{"formula": "Ca2MgPd2", "sg": "Immm", "xc": "DFT (LDA)", "DOS near EF (about ±0.2 eV) [states/eV per atom]": 0.426}
{"formula": "NbSe3", "sg": "P21/m", "xc": "optB86b-vdW", "shear modulus of a randomly oriented polycrystal [GPa]": 25.7, "E_iso [GPa]": 64.8, "ν (polycrystalline)": 0.262, "C11 [GPa]": 55.3, "C12 [GPa]": 19.1, "C13 [GPa]": 28.3, "experiment": "Young's modulus = 250 GPa (298 K, along chain axis, vibrating reed)"}
{"formula": "interface of Ge with Zn0.6875Mg0.3125S0.625Te0.375 grown on Ge(110)", "xc": "HSE06 + SOC", "remark": "this method failed a lab check: barrier for electrons", "CBO (second layer relative to the first layer) [eV]": 0.195}
{"formula": "chromium(II) bromide", "sg": "C2/m", "case": "(20-1) surface plane, Br termination above Cr", "xc": "r2SCAN+U+rVV10", "out-of-plane displacement of outer bromine atoms (positive away from the slab centre) [Å]": 0.10}
{"formula": "4H-silicon carbide", "case": "pair made of a substitutional vanadium impurity at the Si site and a substitutional F impurity at the C site", "xc": "DFT (r2SCAN)", "metastable ε(+2/+1) − Ev [eV]": 1.05, "metastable ε(+1/0) − Ev [eV]": 1.19}
{"formula": "CuP10", "sg": "P-1", "case": "Si_P defect, atomic position 2i: 0.5, 0.63, 0.25", "xc": "r2SCAN+rVV10 with HSE06 band edges", "acceptor ionization energy (0/−1) [eV]": 0.43, "Ec − ε(0/−1) [eV]": 1.24}
{"formula": "BaY2S4", "sg": "Pnma", "xc": "r2SCAN+rVV10", "frequency-pressure slope of the highest phonon mode [cm-1/GPa]": 5.2, "−d ln ω_max/d ln V": 1.00, "γ_min for phonon modes with ω ≥ 50 cm-1": -0.9, "volumetric elastic modulus [GPa]": 65}
{"formula": "Sr4TiMo3O12", "sg": "P2/m", "xc": "r2SCAN+U", "ΔE_hull [meV atom⁻¹]": 1, "density [g/cc]": 5.78}
{"formula": "In4S3", "sg": "Pnnm", "xc": "HSE06 + SOC", "intrinsic Saa(600 K) [uV/K]": -363, "intrinsic Saa(900 K) [uV/K]": -330, "thermoelectric power of the undoped crystal parallel to the c axis at 600 K [uV/K]": -694, "thermoelectric power of the undoped crystal parallel to the c axis at 900 K [uV/K]": -512}
{"formula": "skutterudite CoAs3", "sg": "Im-3", "case": "holes", "xc": "r2SCAN + SOC", "remark": "The undoped crystal's own electrons and holes change the coefficient by 10 μV/K or more up to 10¹⁹ per cm³ at 600 K and up to 10¹⁹ at 900 K, and the second set's often at heavier doping and lower temperature too. Those values hang on the gap, and on giving electrons and holes the same relaxation time. r2SCAN usually makes a gap too narrow. HSE06 gives these bands a gap of 0.58 eV", "max. power factor/τ (Seebeck magnitude ≥ 100 μV/K, T = 600 K) [×10¹⁰ W/(m K² s)]": 2.8, "max. power factor/τ (Seebeck magnitude ≥ 100 μV/K, T = 900 K) [×10¹⁰ W/(m K² s)]": 5.2}
{"formula": "GaAl7", "sg": "Fm-3m", "xc": "DFT (r2SCAN)", "real part ε1 of the complex permittivity for 633 nm light": -62, "imaginary part of the dielectric function at 633 nm": 35}
{"formula": "ScSnTaO6", "sg": "P4_2nm", "xc": "DFT (r2SCAN)", "calculated band gap Eg [eV]": 3.12}